DFT results

Mg2SbN (R-3m) by r²SCAN → conventional cell volume (hexagonal axes) 200.2 Å³, number of formula units Z 3
C4H2CsN3O4 (P2_1/c) by r2SCAN+rVV10 → conventional cell volume 677.6 Å³, number of formula units Z 4, volume per atom 12.10 Å³
ZnInAsTe (I212121) by r²SCAN → conventional cell volume 456.6 Å³, number of formula units Z 4
V3Ni6C2 (I4/mmm) by r²SCAN → conventional cell volume (22 atoms) 226.8 Å³
Sr2AgSc2Ge2VO12 (I41/acd) by r²SCAN → conventional cell volume (160 atoms) 2093 Å³
C14 FeBe2 by r²SCAN → conventional cell volume 103.4 Å³, number of formula units Z 4
U2TiC2 (Pm) by r²SCAN → conventional cell volume 695.5 Å³, number of formula units Z 10, volume per atom 13.91 Å³
MnRh (Pm-3m) by LDA → conventional cell volume (Z = 1) 25.77 Å³, volume per atom 12.88 Å³
Sc2GeSe4 (C2/m) by GGA-PBEsol → conventional cell volume (Z = 2) 330.8 Å³
luzonite-type Al0.25Ga0.75As by PET-MAD-S 1.6 (machine-learned potential) → conventional cell volume 182.7 Å³, number of atoms in the cell 8
ordered BaS0.25Se0.75 (Cmmm) by GGA-PBEsol → conventional cell volume 547.9 Å³, number of atoms in the cell 16, volume per atom 34.25 Å³
Ti2RuRh (Fm-3m) by r²SCAN → conventional cell volume 232.6 Å³, number of atoms in the cell 16
Ca3VAs3 (Pnma) by r2SCAN+rVV10 → conventional cell volume 677.6 Å³, number of atoms in the cell 28
Tm8SiP6 (Fm-3m) by r²SCAN → conventional cell volume (60 atoms) 1388 Å³
GaAl5P6 (C222) by LDA → conventional cell volume 479.3 Å³, number of formula units Z 2
Ag8Hg4NiGe3O16 (P1) by r²SCAN → conventional cell volume 459.8 Å³, number of atoms in the cell 32
Rb2Au3Sb (R3m) by GGA-PBE → conventional cell volume (hexagonal axes) 630.7 Å³, number of atoms in the cell 18, volume per atom 35.04 Å³
L12 Ni3In by GGA-PBEsol → conventional cell volume 49.99 Å³, number of atoms in the cell 4
InGa3Te4 (I422) by GGA-PBEsol → conventional cell volume 437.6 Å³, number of formula units Z 2
K2RbBiF6 (Fm-3m) by PET-MAD-S 1.6 (machine-learned potential) → conventional cell volume 909.2 Å³, number of formula units Z 4, volume per atom 22.73 Å³
LaN2 (I4/mmm) by HSE → conventional cell volume 85.55 Å³, number of atoms in the cell 6, volume per atom 14.26 Å³
CdMg2N2 (P-3m1) by GGA-PBE → conventional cell volume 64.97 Å³, number of atoms in the cell 5
ZrTe (P-6m2) by LDA → conventional cell volume 45.91 Å³, number of atoms in the cell 2
Fe2CrMn (Immm) by r²SCAN (remark: doubtful) → conventional cell volume 98.08 Å³, number of formula units Z 2